| compound | symmetry | system | method | remark | result |
|---|---|---|---|---|---|
| ScCoCa$_{3}$O$_{6}$ | R$\bar{3}$c | temp. 600 K | r2SCAN+U | - | phonon frequency below which 50% of the heat is carried for a grain size of 100 nm 124 cm-1; phonon frequency below which 90% of the heat is carried for a grain size of 100 nm 353 cm-1 |
| AlRhFeHf | F$\bar{4}$3m | - | r2SCAN meta-GGA | - | energy above the ground-state hull 60 meV atom⁻¹; atomisation energy per atom 5.68 eV/atom; ρ$_{calc}$ 10.49 g/cm3; formation enthalpy with spin-orbit coupling -0.675 eV/atom |
| LiKSi$_{2}$O$_{5}$ | P2$_{1}$ | - | r2SCAN meta-GGA | - | highest longitudinal-optic (LO) polar mode frequency 1170 cm-1 |
| IrLiKCl$_{6}$ | P312 | - | MVS | - | mean density of states in a window of roughly ±0.2 eV centred on E$_{F}$ 0.649 states/eV per atom; spin polarisation in the vicinity of the Fermi level -97.74 %; largest atomic spin magnetic moment 0.561 μB |
| Ti$_{2}$HfTe$_{5}$Se | Cc | - | MACE-MPA-0 (machine-learned potential) | doubtful: it includes the strain energy of another functional's geometry | mixing energy relative to HfTi$_{2}$Se$_{6}$ and HfTi$_{2}$Te$_{6}$ in the P$\bar{3}$1c structure -4.817 meV atom⁻¹ |
| MgCr2Sb2(PO4)4 | P-1 | - | r2SCAN+U shifted to the HSE06 gap | - | direct absorption onset at α = 1 μm⁻¹ 3.65 eV; calculated absorption edge offset above E$_{g}$ 0.16 eV; direct absorption onset at α = 10 μm⁻¹ 5.75 eV; 589 nm absorption coefficient due to k-conserving transitions 0.00 per μm; limiting efficiency of a 0.5-micrometre-thick solar cell based on the direct absorption spectrum 0.7 % |
| CaFe2O4-type Al$_{2}$MgO$_{4}$ | - | magnesium interstitial ($\mathrm{Mg_{i}}$), at the defect's most favorable μ limit | r2SCAN with HSE06 band edges | further charges may be stable | formation energy (E$_{F}$ = E$_{g}$/2) 4.41 eV |
| TmCo3B2 | P6/mmm | - | r2SCAN meta-GGA | - | optical reflectivity R at 450 nm 46 %; optical reflectivity R at 550 nm 49 %; optical reflectivity R at 633 nm 57 %; optical reflectivity R at 650 nm 57 % |
| Pd$_{2}$RhRu | R3m | - | r2SCAN meta-GGA | - | stiffness matrix element C$_{11}$ 367 GPa; stiffness matrix element C$_{12}$ 158 GPa; stiffness matrix element C$_{13}$ 167 GPa; stiffness matrix element C$_{33}$ 376 GPa; stiffness matrix element C$_{44}$ 64.3 GPa; stiffness matrix element C$_{14}$ -18.4 GPa |
| ordered In$_{0.5}$Ga$_{0.5}$S$_{0.25}$Se$_{0.75}$ | Pm | -3% equibiaxial strain in (001) | PET-OMat-S+D3(BJ) (machine-learned potential) | - | lowest ω$_{opt}$(Γ) (< 0 if imaginary) 44.75 cm-1 |
| Ba4Te2SeS | P2/m | holes | HSE06 + spin-orbit coupling | - | S at carrier concentration 1e+18 cm⁻³ and T = 900 K 637 μV K⁻¹; S at carrier concentration 1e+19 cm⁻³ and T = 900 K 441 μV K⁻¹; S at carrier concentration 1e+20 cm⁻³ and T = 900 K 257 μV K⁻¹; S at carrier concentration 1e+21 cm⁻³ and T = 900 K 120 μV K⁻¹ |
| Cu$_{2}$O | Pn$\bar{3}$m | magnesium–magnesium complex (MgCu–MgCu) | HSE06 hybrid DFT | shallow levels aren't counted | maximum stable charge 2 e |